With r²SCAN+D3(BJ), we obtain for GaInO$_3$ (Cmc2$_1$) a volume of the unit cell of 246.7 Å³ and a number of atoms in the cell of 20.